Crystal & Symmetry & System & Theory & Density of states N(E) averaged over approximately E$_F$ ± 0.2 eV [states/eV per atom] \\
\hline
orthorhombic CaCoGa$_4$ & Pmma, #51 & (001)-oriented surface, 13.5 Å film & SG4 & 0.494 \\
cubic TiZn$_7$ & Fm-3m, #225 & - & AM05 & 0.676 \\